Simulation summary

Calculations on tetragonal F8Na2Np (I4/mmm) with r²SCAN+U yield a principal component of the electric field gradient at the sodium site of 0.034 ×10²¹ V/m², an EFG asymmetry parameter η at the Na site of 0.00, an unsigned quadrupole coupling constant (QCC) of Na of 0.086 MHz, a highest nuclear quadrupole resonance frequency of sodium of 0.043 MHz, a principal component of the electric field gradient at the fluorine site of 9.71 ×10²¹ V/m² and an EFG asymmetry parameter η at the F site of 0.02.
Calculations on rhombohedral Fe3Ni2O24P6Sn (R3) with DFT (r2SCAN) yield a formation energy from the elements of -2.01 eV/atom.
With r²SCAN+rVV10, we obtain for trigonal ZrS2(0001) grown on cubic Rb2SnCl6(111) a W_sep of 0.266 J m⁻², a shortest interatomic distance across the interface of 3.62 angstrom and an interface dipole of 0.123 eV.
With PET-OMat-S (machine-learned potential), we obtain for monoclinic HfLu3Pd4 (Cm) a lowest optical-branch frequency at the BZ center (negative for an imaginary mode) of 48.60 cm⁻¹.
Calculations on monoclinic I6MgPu2 (C2/m) with r²SCAN+rVV10 yield a ΔE_hull of 35 meV atom⁻¹, a cohesive energy of the solid of 3.30 eV/atom, a ρ_calc of 6.23 g/cc and an E_form (SOC) of -1.249 eV/atom.
Calculations on Lu2FeCo3 (P4332) with DFT (r2SCAN) yield a formation energy from the elements of -0.20 eV/atom.
With DFT (r2SCAN), we obtain for tetragonal BPTa4 (P4/mcc) a Ta 5d electron count per atom (filled states) of 4.0, a mean energy of the filled tantalum 5d states measured from the Fermi level of -2.91 eV, a B 2p electron count per atom (filled states) of 2.6, a mean energy of the filled boron 2p states measured from the Fermi level of -3.89 eV, a P 3p electron count per atom (filled states) of 3.4 and a mean energy of the filled phosphorus 3p states measured from the Fermi level of -5.84 eV.
Calculations on rhombohedral Ag2Au15Ca2 (R-3m) with DFT (r2SCAN) yield a (ρλ)_max (worst transport axis) of 19.9 ×10⁻¹⁶ Ω m².
Calculations on monoclinic As3Ge2TeY6 (C2/m) with r²SCAN+rVV10 yield a Te 5p PDOS at E_F (states/eV/Te atom) of 0.084.
Calculations on pyrite-type P2Pt with DFT (r2SCAN) yield a pressure coefficient of the highest-frequency mode of 3.2 cm-1/GPa, a Gruneisen parameter of the highest phonon mode of 1.20, a lowest mode gamma of vibrations at 50 cm-1 or higher of 0.76 and a bulk modulus (K) of 192 GPa.
With r²SCAN+rVV10, we obtain for tetragonal AuO2Rb5Te (P4/mmm) a m_e* in the ab plane of 0.89 m_0 and an electron effective mass m_e* along the c direction of 1.5 m_0.
Calculations on As on the Sb site in filled skutterudite CaFe4Sb12 (1 out of 24) with DFT (LDA) yield a near-Fermi-level density of states (DOS, window half-width ≈ 0.4 eV) of 0.722 states/eV per atom, a spin polarization ratio near the Fermi energy of -42.28 %, a total magnetization of the cell of 3.92 μ_B and a maximum spin magnetic moment on a single atom of 0.574 μ_B.
With DFT (r2SCAN), we obtain for monoclinic Ag2F8Sn (C2/m) a bulk modulus K of 46 GPa.
With DFT (r2SCAN), we obtain for 12L-perovskite Ba4CeIr3O12 a Ba 5d PDOS at E_F (states/eV/Ba atom) of 0.038, a Ce 5d PDOS at E_F (states/eV/Ce atom) of 0.015, a Ce 4f PDOS at E_F (states/eV/Ce atom) of 0.16, an Ir 5d PDOS at E_F (states/eV/Ir atom) of 1.08 and an O 2p PDOS at E_F (states/eV/O atom) of 0.24.
Calculations on rhombohedral Mn2V2W (R-3m) with DFT (r2SCAN) yield a C33 of 395.7 GPa, a C44 of 131.3 GPa, an isotropic Poisson ratio (VRH) of 0.304, a longitudinal wave speed c_L in a polycrystal of 6.293 km/s, a transverse sound velocity v_t of the polycrystalline aggregate of 3.338 km/s and a Debye temperature Θ_D from the average sound velocity of 477.7 K.
Calculations on tetragonal O3PbZr (I4/mcm) with DFT (r2SCAN) yield a ΔE_hull of 56 meV atom⁻¹, a cohesive energy of the solid of 6.09 eV/atom, a ρ_calc of 8.14 g/cc and an E_form (SOC) of -2.622 eV/atom. Experiment gives O3PbZr (Pbam) a density of 8.3 g/cm³.
With DFT (PBEsol), we obtain for orthorhombic InPt2Zn (Pmm2) (under biaxial strain of +1% in the (010) plane) a V/N of 15.9 Å^3/atom.
Calculations on orthorhombic BCoMn (Fmmm) with hybrid DFT (HSE06) (remark: doubtful) yield a V/N of 9.8 Å^3/atom.
Calculations on 4H-BaMn2O6Sr (at 600 kelvin) with r²SCAN+U yield a third-order force as a percentage of the second-order force for classical thermal displacements of 21, a percentage contribution of four-phonon processes to the scattering of heat-carrying phonons of 22 and a percent of lattice heat conduction due to interband phonon tunneling of 23.
With DFT (r2SCAN), we obtain for amorphous Si0.68Y0.18P0.14O1.98 (remark: a learned potential made the glass) a static dielectric constant of 6.295.
With r²SCAN+rVV10, we obtain for orthorhombic BrHgI3K2 (Ama2) a principal component of the electric field gradient at the bromine site of 22.0 ×10²¹ V/m², an EFG asymmetry parameter η at the Br site of 0.04, an unsigned quadrupole coupling constant (QCC) of Br of 164 MHz and a highest nuclear quadrupole resonance frequency of bromine of 82.2 MHz.
With r²SCAN+rVV10, we obtain for orthorhombic AgBr4CaNa (Imma) an Ag 4d electron count per atom (filled states) of 9.9, an occupied Ag 4d band centre relative to the VBM of -1.60 eV, a Br 4p electron count per atom (filled states) of 5.7 and an occupied Br 4p band centre relative to the VBM of -1.80 eV.
With hybrid DFT (HSE06), we obtain for Dy on the Au site in cubic Au3NbTe4 (P-43m) (remark: 4f levels left out) a (2+/+) double donor level above the valence band of 0.22 eV, a (2+/+) double donor level below the conduction band of 1.36 eV, a (+/0) donor level above the valence band of 0.82 eV and a (+/0) donor level below the conduction band of 0.76 eV.
Calculations on LaNiRhGa (R3m) with DFT (r2SCAN) yield a L* (CIELAB colour) of 81, a CIELAB red-green coordinate a* of -3, a b* of 6 and a chroma in the CIE L*a*b* colour space of 7.